DFT results

Crystal  Space group  Functional  ω_LO,max [cm-1]
orthorhombic NaTmGeO4  Pnma  r2SCAN  863
FeTa2F12  P-1  r2SCAN+U+rVV10 and HSE06  741
La3CuO6  Cmc21  r2SCAN and HSE06  595
tetragonal AgBSe2  I-42d  r2SCAN  596